## C4H6O2Te2 (P-1)
rVV10 results
cell volume (28 atoms): 365.8 Å³

## BaGaSn2 (P21/m)
r²SCAN results
unit cell volume (Z = 2): 243.6 Å³
volume per atom: 30.45 Å³

## V3Se7 (C2/m)
GGA-PBE results
unit-cell volume (40 atoms): 904.4 Å³

## Sr2PdPt3 (R-3m)
r²SCAN results
cell volume (hexagonal axes, Z = 3): 361.0 Å³

## NbCrN2 (Pmm2)
GGA-PBEsol results
cell volume V (4 atoms): 37.14 Å³

## rock-salt RbI (Fm-3m)
HSEsol results
unit cell volume: 389.5 Å³
number of formula units Z: 4
volume per atom: 48.69 Å³

## PaPt6B2 (R-3m)
r²SCAN results
unit cell volume (hexagonal axes, Z = 3): 415.5 Å³
volume per atom: 15.39 Å³

## InCrTeO6 (P-31c)
r2SCAN+U results
volume of the conventional unit cell: 206.1 Å³
number of atoms in the cell: 18
volume per atom: 11.45 Å³

## CsThIr4Ge4 (P4/nmm)
GGA-PBEsol results
cell volume (Z = 2): 422.2 Å³

## CuAl (P3m1)
r²SCAN results
cell volume: 54.01 Å³
number of atoms in the cell: 4

## IrSbP (P21/c)
r²SCAN results
unit cell volume (12 atoms): 224.1 Å³

## β-NaHSO4
r²SCAN results
unit cell volume: 329.8 Å³
number of atoms in the cell: 28

## Ni7Al2Ga2 (P-6m2)
GGA-PBE results
cell volume: 137.3 Å³
number of formula units Z: 1
volume per atom: 12.48 Å³

## marcasite FeS2 (Pnnm)
MACE-MPA-0 (machine-learned potential) results
conventional cell volume (Z = 2): 80.06 Å³

## Na2HgS2 (I4/mmm)
GGA-PBE results
volume of the unit cell (10 atoms): 269.3 Å³

## Pd5Al3 (Pbam)
r²SCAN results
conventional cell volume (16 atoms): 228.6 Å³